TiPt (Pnma) by r²SCAN → shear modulus G 60.4 GPa, Young's modulus 164 GPa, Poisson ratio (ν) 0.35, density 12.5 g/cm3, bulk modulus −V(∂P/∂V) 177 GPa, A$_{U}$ 1.1
trigonal GaTe (gallium telluride) (P$\bar{3}$m1) by r2SCAN+rVV10 → shear modulus G 16 GPa, Young's modulus 40 GPa
orthorhombic La$_{2}$PdGe$_{3}$ (lanthanum palladium germanide) (Imm2) by r²SCAN → shear modulus G 38.8 GPa, Young's modulus 101 GPa, Poisson ratio (ν) 0.30, density 7.18 g/cm3, bulk modulus −V(∂P/∂V) 82.3 GPa
tetragonal Ta-Ru-Rh compound Ta$_{2}$RuRh (I4/mmm) by r²SCAN → shear modulus G 64.1 GPa, Young's modulus 178 GPa, Poisson ratio (ν) 0.39, density 14.9 g/cm3, bulk modulus −V(∂P/∂V) 260 GPa, A$_{U}$ 0.36
monoclinic BaFeTeO$_{6}$ (C2) by r²SCAN → shear modulus G 40 GPa, Young's modulus 105 GPa
hexagonal V$_{2}$MoC$_{3}$ (vanadium molybdenum carbide) (P6$_{3}$/mmc) by r²SCAN → shear modulus G 247 GPa, Young's modulus 594 GPa
rhombohedral Y$_{8}$PtTe$_{4}$S$_{3}$ (R$\bar{3}$m) by r2SCAN+rVV10 → shear modulus G 42.3 GPa, Young's modulus 107 GPa, Poisson ratio (ν) 0.26, density 6.16 g/cm3, bulk modulus −V(∂P/∂V) 74.3 GPa, A$_{U}$ 1.1
LaGaTe2 (R-3m) by r2SCAN+rVV10 → shear modulus G 20.3 GPa, Young's modulus 50.4 GPa, Poisson ratio (ν) 0.24, density 5.68 g/cm3, bulk modulus −V(∂P/∂V) 32.2 GPa, A$_{U}$ 1.9
orthorhombic Mg-Ti-Au compound MgTiAu$_{4}$ (Cmmm) by r²SCAN → shear modulus G 46.9 GPa, Young's modulus 127 GPa, Poisson ratio (ν) 0.35, density 14 g/cm3, bulk modulus −V(∂P/∂V) 140 GPa, A$_{U}$ 2.7
cubic Y-Ni-Ga compound Y$_{4}$NiGa$_{12}$ (Im$\bar{3}$m) by r²SCAN → shear modulus G 58.0 GPa, Young's modulus 142 GPa, Poisson ratio (ν) 0.22, density 6.70 g/cm3, bulk modulus −V(∂P/∂V) 84.7 GPa, A$_{U}$ 0.01
Sr3AuSn3 (C2/m) by r²SCAN → shear modulus G 27.2 GPa, Young's modulus 66.9 GPa, Poisson ratio (ν) 0.23, density 6.21 g/cm3, bulk modulus −V(∂P/∂V) 40.3 GPa, A$_{U}$ 0.22
tetragonal La-Mg-Zn-Ga compound La$_{2}$MgZn$_{3}$Ga$_{4}$ (P$\bar{4}$m2) by r²SCAN → shear modulus G 43.8 GPa, Young's modulus 109 GPa, Poisson ratio (ν) 0.25, density 6.37 g/cm3, bulk modulus −V(∂P/∂V) 72.0 GPa, A$_{U}$ 0.49
Sc4HfN4 (R-3m) by r²SCAN → shear modulus G 95.7 GPa, Young's modulus 240 GPa, Poisson ratio (ν) 0.26, density 5.91 g/cm3, bulk modulus −V(∂P/∂V) 163 GPa, A$_{U}$ 1.3
Y2CoSn2 (C2/m) by r²SCAN → shear modulus G 45.6 GPa, Young's modulus 114 GPa, Poisson ratio (ν) 0.25, density 6.71 g/cm3, bulk modulus −V(∂P/∂V) 76.4 GPa, A$_{U}$ 0.30
BaCuMg2S4 (Cmcm) by r²SCAN → shear modulus G 27.1 GPa, Young's modulus 71.3 GPa, Poisson ratio (ν) 0.31, density 3.79 g/cm3, bulk modulus −V(∂P/∂V) 62.7 GPa, A$_{U}$ 0.47
monoclinic CaYNiTaO$_{6}$ (P2$_{1}$) by r2SCAN+U → shear modulus G 80 GPa, Young's modulus 208 GPa
tetragonal Ta-Nb-Mo compound Ta$_{2}$NbMo (P4/mmm) by r²SCAN → shear modulus G 43.7 GPa, Young's modulus 123 GPa, Poisson ratio (ν) 0.40, density 13.2 g/cm3, bulk modulus −V(∂P/∂V) 212 GPa, A$_{U}$ 0.71
rhombohedral Ca$_{2}$Pt$_{3}$O$_{8}$ (calcium platinum oxide) (R$\bar{3}$m) by r²SCAN → shear modulus G 47 GPa, Young's modulus 126 GPa
tetragonal Nb$_{5}$Si$_{2}$Sb (I4/mcm) by r²SCAN → shear modulus G 110 GPa, Young's modulus 275 GPa, Poisson ratio (ν) 0.26, density 7.78 g/cm3, bulk modulus −V(∂P/∂V) 188 GPa, A$_{U}$ 0.03
tetragonal Pd$_{6}$SnSb (palladium tin antimonide) (P4/mmm) by r²SCAN → shear modulus G 53.1 GPa, Young's modulus 144 GPa, Poisson ratio (ν) 0.35, density 11.3 g/cm3, bulk modulus −V(∂P/∂V) 162 GPa, A$_{U}$ 0.15
Nb3Te4S2 (C2/m) by r2SCAN+rVV10 → shear modulus G 25 GPa, Young's modulus 62 GPa
tetragonal U$_{2}$RhC$_{2}$ (uranium rhodium carbide) (I4/mmm) by r²SCAN → shear modulus G 55.3 GPa, Young's modulus 149 GPa, Poisson ratio (ν) 0.35, density 13.2 g/cm3, bulk modulus −V(∂P/∂V) 164 GPa, A$_{U}$ 1.5
cubic Ti-Cr-Ru-Al compound TiCrRuAl (F$\bar{4}$3m) by r²SCAN → shear modulus G 112 GPa, Young's modulus 278 GPa, Poisson ratio (ν) 0.24, density 6.67 g/cm3, bulk modulus −V(∂P/∂V) 178 GPa, A$_{U}$ 0.13
orthorhombic Ba-Sr-Pd compound Ba$_{3}$Sr$_{2}$Pd (Immm) by r²SCAN → shear modulus G 6.8 GPa, Young's modulus 17.2 GPa, Poisson ratio (ν) 0.27, density 3.58 g/cm3, bulk modulus −V(∂P/∂V) 12.3 GPa, A$_{U}$ 1.2
triclinic Na$_{3}$Ge$_{3}$TaSi$_{2}$O$_{14}$ (P1) by r²SCAN → shear modulus G 48 GPa, Young's modulus 122 GPa
orthorhombic Ca$_{2}$Sn$_{2}$S$_{5}$ (calcium tin sulfide) (Cmc2$_{1}$) by r2SCAN+rVV10 → shear modulus G 13.0 GPa, Young's modulus 33.3 GPa, Poisson ratio (ν) 0.28, density 3.51 g/cm3, bulk modulus −V(∂P/∂V) 18.9 GPa, A$_{U}$ 5.2
MnSeO4 (Pnma) by r2SCAN+U → shear modulus G 30.8 GPa, Young's modulus 79.3 GPa, Poisson ratio (ν) 0.29, density 4.04 g/cm3, bulk modulus −V(∂P/∂V) 58.1 GPa, A$_{U}$ 0.35; vs experimental value: density 4.077 g/cm³ (β, ZnSO4 type, X-ray density)
hexagonal Hf-Ni-Ga-Al compound Hf$_{3}$NiGa$_{2}$Al$_{3}$ (P$\bar{6}$2m) by r²SCAN → shear modulus G 85.4 GPa, Young's modulus 212 GPa, Poisson ratio (ν) 0.24, density 9.12 g/cm3, bulk modulus −V(∂P/∂V) 137 GPa, A$_{U}$ 0.41
monoclinic LuYO$_{3}$ (lutetium yttrium oxide) (C2) by r²SCAN → shear modulus G 70.2 GPa, Young's modulus 183 GPa, Poisson ratio (ν) 0.30, density 7.19 g/cm3, bulk modulus −V(∂P/∂V) 156 GPa, A$_{U}$ 0.10
cubic Y$_{3}$MgO (yttrium magnesium oxide) (Pm$\bar{3}$m) by r²SCAN → shear modulus G 52.6 GPa, Young's modulus 128 GPa, Poisson ratio (ν) 0.21, density 4.51 g/cm3, bulk modulus −V(∂P/∂V) 73.9 GPa, A$_{U}$ 0.12
Hf2In3 (P4/m) by r²SCAN → shear modulus G 54.9 GPa, Young's modulus 139 GPa, Poisson ratio (ν) 0.27, density 10.8 g/cm3, bulk modulus −V(∂P/∂V) 99.2 GPa, A$_{U}$ 0.33
monoclinic CdP$_{2}$ (cadmium phosphide) (P2$_{1}$/c) by r²SCAN → shear modulus G 28.3 GPa, Young's modulus 73.2 GPa, Poisson ratio (ν) 0.30, density 4.11 g/cm3, bulk modulus −V(∂P/∂V) 59.2 GPa, A$_{U}$ 0.65; vs experimental value: CdP2 (tetragonal): density 4.19 g/cm³